Simulation summary

We ran r2SCAN+rVV10 on Os3Fe9Mn4Nb4Ge4 (R3) and found that its magnetic moment is 32.46 μB/formula unit.
When PuULa2N6 (P2_1/c) is calculated with r2SCAN, the magnetic moment is 2.0 μB/formula unit.
We ran r2SCAN on Sn2Ga4Mn6Mg (P6/mmm) and found that its magnetic moment is 0.00 μB/formula unit.
When BAsO3 (Fdd2) is calculated with r2SCAN, the magnetic moment is 0.00 μB/formula unit.
When Mg(OH)2·H2O (P2_1) is calculated with r2SCAN+D3, the magnetic moment is 0.00 μB/formula unit.
We ran PBEsol on Mn2ZnSe4 (Fd-3m) and found that its magnetic moment is 7.84 μB/formula unit.
We ran WC on AlRhCo (P3m1) (remark: another spin order may be lower) and found that its magnetic moment is 1.01 μB/formula unit.
When WCs6O6 (R-3) is calculated with r2SCAN, the magnetic moment is 0.00 μB/formula unit.
We ran r2SCAN+U on TiMg2O3 (P-3m1) and found that its magnetic moment is 0.00 μB/formula unit.
When Al6Cu2NiMn3 (P2/m) is calculated with PBE (remark: another spin order may be lower), the magnetic moment is 6.22 μB/formula unit.
When WFeMn2O6 (P1) is calculated with r2SCAN+U, the magnetic moment is 0.00 μB/formula unit.
We ran r2SCAN on V7NbAg7GdO8F32 (P1) (remark: the magnetic order is undecided) and found that its magnetic moment is 8.42 μB/formula unit.